{"compound": "SnMgGeO5", "space_group": "C2/c, No. 15", "method": "r2SCAN", "effective mass of electrons at an angle of 13° to the normal of the ab plane [m_e]": 0.32, "electron effective mass perpendicular to that direction [m_e]": 0.33}
{"compound": "CoCaSi2O6 pyroxene (010) surface", "system": "top layer half a plane of O, then Ca", "method": "r²SCAN+U", "calculated surface band gap [eV]": 3.17}
{"compound": "Cs2AgVS4", "space_group": "Fddd", "method": "r²SCAN+rVV10", "heat of formation [eV atom⁻¹]": -1.17}
{"compound": "Pd5P", "space_group": "Cmme, No. 67", "method": "PBEsol", "remark": "without LO-TO splitting", "highest optical phonon frequency at Γ [cm^-1]": 245}
{"compound": "Mg3TeO6", "space_group": "R3, No. 146", "system": "interstitial H (H_i)", "method": "DD-RSH-CAM", "remark": "further charges may be stable", "E(1+/1-) - E_VBM [eV]": 5.63, "E_CBM - E(1+/1-) [eV]": 1.40}
{"compound": "P-4m2 InGaSb2(112) [zincblende (110)] on I-42d ZnSnSb2(110), fit 2", "method": "r²SCAN+rVV10", "work of separation W_sep [J m⁻²]": 1.25, "closest approach of atoms across the junction [Å]": 2.61, "dipole at the interface [eV]": -0.09}
{"compound": "MnRb2H5", "space_group": "P4/mmm, No. 123", "system": "at 300 K", "method": "r2SCAN", "median group speed of heat-conducting phonon modes [km/s]": 1.7}
{"compound": "Pt5AgTa2", "space_group": "P4/mmm, No. 123", "method": "PBEsol", "heat of formation [eV atom⁻¹]": -0.58}
{"compound": "ordered CdTe0.75Se0.25", "space_group": "R3m, No. 160", "system": "Se antisite on the Cd site (SeCd), site 3a at 0 0 0.74", "method": "DD-RSH-CAM", "remark": "further charges may be stable", "E(2+/1+) - E_VBM [eV]": 0.12, "E_CBM - E(2+/1+) [eV]": 1.46, "E(1+/0) - E_VBM [eV]": 0.31, "E_CBM - E(1+/0) [eV]": 1.26}
{"compound": "La2SeO5", "space_group": "Aem2, No. 39", "method": "rVV10", "remark": "doubtful", "hole eff. mass (directional harmonic avg.) [m_e]": 2.726}
{"compound": "α-In2Se3 monolayer (tetrahedral In down) in contact with MoSi2 (110)", "method": "r²SCAN+rVV10", "remark": "the sheet didn't stay whole", "unrelaxed W_sep [J m⁻²]": 1.899, "equilibrium interlayer distance d_eq [Å]": 2.39, "work function Φ of the contact [eV]": 4.190, "vacuum level shift on adding the 2D layer [eV]": 1.056}
{"compound": "RhY5Se4", "space_group": "I4/mmm, No. 139", "method": "r2SCAN", "compression modulus [GPa]": 80}